compound & symmetry & case & functional & remark & result & measured \\
\hline
CuTiTe$_{2}$ & No. 11 & - & r2SCAN & - & elastic tensor component C$_{44}$ 36.2 GPa; elastic tensor component C$_{55}$ 34.0 GPa; elastic tensor component C$_{66}$ 30.7 GPa; elastic tensor component C$_{15}$ 11.0 GPa; elastic tensor component C$_{25}$ 1.7 GPa; elastic tensor component C$_{35}$ 5.2 GPa & - \\
jarosite-type NaV$_{3}$(SO$_{4}$)$_{2}$(OH)$_{6}$ & - & - & r2SCAN+U & - & T$_{MF}$ 89 K; T$_{CW}$ 89 K & Curie-Weiss temperature 53 K \\
Sc$_{3}$Au$_{2}$Zn$_{7}$ & No. 166 & - & r2SCAN & - & average net Bader charge per Sc atom 1.53 e; average net Bader charge per Au atom -0.99 e; average net Bader charge per Zn atom -0.37 e & - \\
β-MoB & Cmcm & +1.6% biaxial strain in the (001) plane & PBEsol & without LO-TO splitting & highest phonon wavenumber at q = 0 (without LO–TO splitting) 718 cm-1 & - \\
FeSi-type cobalt monosilicide & - & (210) surface plane, nonmagnetic calculation & r2SCAN & - & workfunction 4.9 eV & CoSi (P213): work function 4.87 eV (polycrystal) \\
Ga$_{2}$AlBN$_{4}$ & No. 111 & - & PET-OMat-S (machine-learned potential) & - & shear modulus (VRH average) 139.2 GPa; Hill-averaged Young's modulus 341.7 GPa; elastic stiffness constant C$_{11}$ 347.6 GPa; elastic stiffness constant C$_{12}$ 140.0 GPa; elastic stiffness constant C$_{13}$ 148.3 GPa; elastic stiffness constant C$_{33}$ 315.6 GPa & - \\
UAg$_{2}$Si$_{2}$ & No. 139 & - & PBEsol & - & bulk modulus B 125 GPa & - \\
KCrSnTe$_{3}$ & No. 11 & - & r2SCAN+rVV10 & - & Cr quadrupolar coupling magnitude 2.23 MHz; position of the highest-frequency peak in the chromium NQR spectrum 1.12 MHz; EFG tensor eigenvalue V$_{zz}$ for Sn -12.3 ×10²¹ V/m²; asymmetry parameter of the electric field gradient at Sn 0.11 & - \\
SbSe & P-3m1 & - & r2SCAN+rVV10 & - & volume 28 Å3/atom & - \\
YbSbO$_{4}$ & No. 141 & - & r2SCAN & - & volume 14 Å3/atom & - \\
YInO3 & Pnma & electrons & r2SCAN + spin-orbit coupling & - & S (900 K, doping 1e+18 cm⁻³) -518 μV/K; S (900 K, doping 1e+19 cm⁻³) -322 μV/K; S (900 K, doping 1e+20 cm⁻³) -143 μV/K & - \\
MgSn$_{2}$Se$_{4}$ & No. 12 & temperature: 300 K & r2SCAN+rVV10 & - & κ$_{L}$ along a in a single 100 nm grain 0.65 W/m·K; single-grain lattice thermal conductivity κ$_{l}$ (b axis, 100 nm grain) 0.97 W/m·K; phonon thermal conductivity in the c direction inside one 100 nm grain 0.73 W/m·K & - \\
TiPd$_{2}$ & No. 139 & - & r2SCAN & - & plasma energy 4.48 eV; square root of the mean-square Fermi velocity 4.27 ×10⁵ m/s; ρλ 11.6 ×10⁻¹⁶ Ω m²; plasma frequency along the direction where it is lowest 3.23 eV; ω$_{p}$,max 4.98 eV; ρ$_{0λ}$ along the best axis 9.39 ×10⁻¹⁶ Ω m² & - \\
SrCoN & Cmcm & - & r2SCAN & - & largest altermagnetic band splitting 0.13 eV; average altermagnetic spin splitting 0.013 eV; altermagnetic (AM) stabilisation energy ΔE = min(E$_{non}$-AM) − min(E$_{AM}$) 8.5 meV per magnetic atom & - \\
rhombohedral boron nitride & - & temperature: 300 K & r2SCAN+rVV10 & - & κ$_{L}$ along a in a single 100 nm grain 160 W/m·K; single-grain lattice thermal conductivity κ$_{l}$ (b axis, 100 nm grain) 160 W/m·K; phonon thermal conductivity in the c direction inside one 100 nm grain 3.8 W/m·K & - \\
Pb$_{2}$OsO$_{5}$(OH) & No. 8 & - & r2SCAN & - & ΔE to next VB (same spin) 1.08 eV & - \\